First-principles data

Crystal; Space group; Functional; Remark; Result
FeMo3S4; P-1; DFT-r2SCAN; -; "C44 45.5 GPa; C55 40.8 GPa; C66 33.2 GPa; C14 3.4 GPa; C15 30.9 GPa; C16 -3.4 GPa"
Ba6Sn2P; P21/c; DFT-r2SCAN; -; C46 0.7 GPa
Ba2Ag4In5; Fmmm; DFT-r2SCAN; -; "C44 33.7 GPa; C55 25.7 GPa; C66 20.8 GPa"
18H-SiC; P3m1; DFT-r2SCAN; -; "C11 526 GPa; C12 110 GPa; C13 51.4 GPa; C33 576 GPa; C44 173 GPa; C14 -0.1 GPa"
ZnGa; Cmcm; DFT-r2SCAN; -; "C44 13.8 GPa; C55 47.3 GPa; C66 29.9 GPa"
NpMn2Si2; I4/mmm; DFT-r2SCAN; -; "C11 161 GPa; C12 48.5 GPa; C13 44.7 GPa; C33 180 GPa; C44 91.7 GPa; C66 88.4 GPa"
Zn7Ga2; P-31m; DFT-r2SCAN; -; "C11 86.1 GPa; C12 68.4 GPa; C13 81.3 GPa; C33 105 GPa; C44 40.5 GPa; C15 -17.6 GPa"
CuAl; Pmma; DFT-r2SCAN; -; "C11 191 GPa; C12 111 GPa; C13 87.7 GPa; C22 229 GPa; C23 84.3 GPa; C33 218 GPa"
BaMg3Zn; P21/m; DFT-r2SCAN; elastically unstable; "C11 42.3 GPa; C12 15.7 GPa; C13 17.8 GPa; C22 43.8 GPa; C23 27.5 GPa; C33 47.9 GPa"
KBeInCl4; P21/m; r2SCAN+rVV10; -; C46 -0.3 GPa
TiFeCo4; F-43m; DFT-r2SCAN; -; "C11 252 GPa; C12 157 GPa; C44 120 GPa"
CuMg4Al9Si9O36; P2; DFT-r2SCAN; -; C46 -0.5 GPa
Na2ZnSn2S6; Fdd2; r2SCAN+rVV10 and r2SCAN; -; "C11 59.7 GPa; C12 16.8 GPa; C13 23.4 GPa; C22 47.7 GPa; C23 16.4 GPa; C33 38.8 GPa"
Pd8AgGa2; C2/m; DFT-r2SCAN; -; C46 11.3 GPa
KTl2F7; Cmmm; DFT-r2SCAN; -; "C44 0.2 GPa; C55 8.9 GPa; C66 18.0 GPa"
AuCrGeSe3; Cmcm; DFT-r2SCAN; -; "C11 93.6 GPa; C12 35.0 GPa; C13 32.0 GPa; C22 61.8 GPa; C23 39.9 GPa; C33 190 GPa"
C6H4Cl2; P21/c; r2SCAN+rVV10; -; "C44 5.1 GPa; C55 4.1 GPa; C66 5.8 GPa; C15 -0.3 GPa; C25 -0.1 GPa; C35 0.5 GPa"
Ni2PtS4; Imma; DFT-r2SCAN; -; "C11 159 GPa; C12 67.6 GPa; C13 76.4 GPa; C22 176 GPa; C23 68.9 GPa; C33 160 GPa"
Zr3NbFe4; P4/mmm; DFT-r2SCAN; -; "C11 269 GPa; C12 80.9 GPa; C13 84.2 GPa; C33 258 GPa; C44 37.3 GPa; C66 40.6 GPa"
CaNb2O3(PO4)2; C2/c; DFT-r2SCAN; -; C46 13.3 GPa
Pd2PtCu; Cmmm; DFT-r2SCAN; -; "C11 302 GPa; C12 180 GPa; C13 122 GPa; C22 260 GPa; C23 169 GPa; C33 327 GPa"
Ba2Mg2GeSi; P-6m2; DFT-r2SCAN; -; "C11 89.6 GPa; C12 20.7 GPa; C13 19.0 GPa; C33 47.0 GPa; C44 28.8 GPa"
antifluorite K2PdCl6; -; DFT-r2SCAN; -; "C11 27.1 GPa; C12 13.0 GPa; C44 11.4 GPa"
Sr4CoIr3O12; P-1; r2SCAN+U; -; "C44 66.5 GPa; C55 69.4 GPa; C14 -3.0 GPa; C15 -0.4 GPa; C24 -5.5 GPa"